Computed values

At the r2SCAN with HSE06 band edges level, the In2AsP (110)/niobium dihydride interface (remark: this method failed its lab check) shows an n-SBH of -0.21 eV and a p-SBH of 0.96 eV.